1. rhombohedral LaAl3(BO3)4 (R32, rhombohedral): r²SCAN mean phonon frequency ⟨ω⟩ for La atoms 139 cm⁻¹, mean phonon frequency ⟨ω⟩ for Al atoms 407 cm⁻¹, mean phonon frequency ⟨ω⟩ for B atoms 911 cm⁻¹, mean phonon frequency ⟨ω⟩ for O atoms 542 cm⁻¹
2. monoclinic Ag5AuZn4 (C2/m, monoclinic): r²SCAN unscreened Drude plasma frequency ħω_p 6.16 eV, lowest principal unscreened plasma frequency 5.77 eV, localised surface plasmon Q factor (−ε1/ε2) for 633 nm light 1.2, fraction of incident sunlight absorbed by an opaque specimen 21 %, T_lum (film thickness 10 nm) 24 %, spectral extent of optical hyperbolicity 0.00 eV